r2SCAN+U run on ZnSnVF6 in P-31c finished: electron density-of-states effective mass = 0.40 m₀, conduction-band effective DOS at 300 K = 6.4e+18 cm^-3, ΔE to next CB (same spin) = 1.23 eV, absolute energy difference between the majority- and minority-spin conduction band edges = 0.11 eV, hole effective mass = 24 m₀, mh* (DOS) = 11 m₀
r2SCAN run on Sr2CaPt4In3 in P-4m2 finished: plasma frequency ωp = 4.16 eV, Fermi velocity vF (rms) = 5.68 ×10⁵ m/s, ρ0 × λ = 17.0 ×10⁻¹⁶ Ω m², lowest free-carrier plasma energy = 3.70 eV, largest intraband plasma frequency = 4.37 eV, ρλ product along the best axis = 15.4 ×10⁻¹⁶ Ω m²
r2SCAN+rVV10 run on WC(10-10) (P-6m2)/HfO2(11-1) (P2_1/c) (remark: this method failed a lab check: work of separation) finished: work of separation per unit area = 1.25 J/m^2
r2SCAN+rVV10 run on Ba2MgPd2Al in Ibam finished: ε″ (interband, 0.5 eV) = 69, ε″ (interband, 0.75 eV) = 34, ε″ (interband, 1 eV) = 27, ε″ (interband, 1.25 eV) = 29, ε″ (interband, 1.5 eV) = 25, ε″ (interband, 2 eV) = 11
r2SCAN, of the electrons alone, at long wavelengths run on La2CuSbS5 in Pnma finished: double refraction = 0.261, index of refraction = 3.269
r2SCAN run on Al2O3 in C2/m, at 300 K finished: cubic-to-harmonic force ratio in percent at classical thermal displacements = 12, four-phonon percentage of the total scattering rate of heat-carrying phonons = 2, percentage contribution of tunneling to thermal conductivity = 3
r2SCAN run on La3Pd2Si3 in Cmcm finished: ε″ (interband, 0.5 eV) = 43, ε″ (interband, 0.75 eV) = 41, ε″ (interband, 1 eV) = 25, ε″ (interband, 1.25 eV) = 21, ε″ (interband, 1.5 eV) = 17, ε″ (interband, 2 eV) = 14
r2SCAN run on Ba3AuZn in P2_1/m finished: energy above hull (E_hull) = 21 meV per atom, atomization energy per atom = 2.59 eV per atom, D_calc = 5.30 g cm⁻³, heat of formation with spin-orbit effects included = -0.391 eV per atom
r2SCAN+U run on CoHF3 in P2_1/c finished: average volume per atom = 10.6 A^3/atom
r2SCAN run on Hf2ZnB2 in Cmmm finished: interband ε2 averaged over 800–2500 nm = 17
r2SCAN+rVV10 run on SbNSe in P2_1/c finished: c-axis hole effective mass = 0.32 m₀, b-axis hole mass mh,b = 0.42 m₀
SCAN run on InPO4 in Cmmm, +1.8% shear strain between [010] and [100] finished: calculated smallest direct gap = 1.838 eV
r2SCAN run on ZrNi3Ga2 in P6_3/mmc finished: plasma frequency ωp = 3.58 eV, Fermi velocity vF (rms) = 3.57 ×10⁵ m/s, ρ0 × λ = 15.3 ×10⁻¹⁶ Ω m², lowest free-carrier plasma energy = 2.04 eV, largest intraband plasma frequency = 4.14 eV, ρλ product along the best axis = 12.1 ×10⁻¹⁶ Ω m²
r2SCAN+rVV10 run on C12H8Cl3NO2S in P-1 finished: conduction-band effective mass = 5.40 m₀
PBEsol run on Ga4Al4P5As3 in Pmm2 finished: calculated largest gap near EF = 1.300 eV, calculated HOMO-LUMO energy gap ΔEHL = 1.300 eV
r2SCAN run on Rb2Sc2F4Br3Cl in I4mm finished: lowest optical-branch frequency at the BZ center (negative for an imaginary mode) = 54.41 cm-1, direction-averaged optical dielectric constant = 2.756, isotropically averaged refractive index n(λ → ∞) = 1.660, optical birefringence (extraordinary minus ordinary) = 0.170